We ran r2SCAN with spin–orbit coupling on SbS₂ (C2/m, #12) and found that its undoped Seebeck coefficient (900 K) is 41 μV/K. We ran r2SCAN with spin–orbit coupling on WS₂ (P-6m2, #187) (remark: The undoped crystal's own electrons and holes change the coefficient by 10 μV/K or more up to 10¹⁸ per cm³ at 900 K, and the second set's often at heavier doping and lower temperature too. Those values hang on the gap, and on giving electrons and holes the same relaxation time. r2SCAN usually makes a gap too narrow. HSE06 gives these bands a gap of 1.59 eV) and found that its undoped Seebeck coefficient (600 K) is -172 μV/K and its undoped Seebeck coefficient (900 K) is -132 μV/K. We ran r2SCAN with spin–orbit coupling on SrAgScSe3 (P21/m) (remark: The undoped crystal's own electrons and holes change the coefficient by 10 μV/K or more up to 10¹⁸ per cm³ at 900 K, and the second set's often at heavier doping and lower temperature too. Those values hang on the gap, and on giving electrons and holes the same relaxation time. r2SCAN usually makes a gap too narrow. HSE06 gives these bands a gap of 1.40 eV) and found that its undoped Seebeck coefficient (600 K) is -80 μV/K and its undoped Seebeck coefficient (900 K) is -88 μV/K. When BaAg2Se2 (P-3m1) is calculated with r2SCAN with spin–orbit coupling (remark: The undoped crystal's own electrons and holes change the coefficient by 10 μV/K or more up to 10¹⁸ per cm³ at 900 K, and the second set's often at heavier doping and lower temperature too. Those values hang on the gap, and on giving electrons and holes the same relaxation time. r2SCAN usually makes a gap too narrow. HSE06 gives these bands a gap of 1.50 eV), the undoped Seebeck coefficient (600 K) is -597 μV/K and the undoped Seebeck coefficient (900 K) is -394 μV/K. When ScSiSe₃ (R-3, #148) is calculated with r2SCAN with spin–orbit coupling (remark: The undoped crystal's own electrons and holes change the coefficient by 10 μV/K or more up to 10¹⁸ per cm³ at 900 K, and the second set's often at heavier doping and lower temperature too. Those values hang on the gap, and on giving electrons and holes the same relaxation time. r2SCAN usually makes a gap too narrow. HSE06 gives these bands a gap of 2.02 eV), the undoped Seebeck coefficient (900 K) is -440 μV/K. When Sr2C3 (Fdd2) is calculated with HSE06 with spin–orbit coupling, the undoped Seebeck coefficient (900 K) is -45 μV/K. We ran HSE06 with spin–orbit coupling on PtSiSb (Pbca) and found that its undoped Seebeck coefficient (c, 300 K) is 634 μV/K, its undoped Seebeck coefficient (c, 600 K) is 378 μV/K and its undoped Seebeck coefficient (c, 900 K) is 256 μV/K. We ran r2SCAN with spin–orbit coupling on HgAg₂GeTe₃Se (Cm, #8) (remark: The undoped crystal's own electrons and holes change the coefficient by 10 μV/K or more up to 10¹⁸ per cm³ at 300 K, up to 10¹⁹ at 600 K and up to 10²⁰ at 900 K, and the second set's often at heavier doping and lower temperature too. Those values, of which some even have their sign reversed, hang on the gap, and on giving electrons and holes the same relaxation time. r2SCAN usually makes a gap too narrow. HSE06 gives these bands a gap of 0.38 eV) and found that its undoped Seebeck coefficient (third, 300 K) is -208 μV/K, its undoped Seebeck coefficient (third, 600 K) is -144 μV/K and its undoped Seebeck coefficient (third, 900 K) is -55 μV/K.